DFT results

SbSnTe₄ (C2/m) / r2SCAN+rVV10 / unit cell volume 374.6 Å³ / number of atoms in the cell 12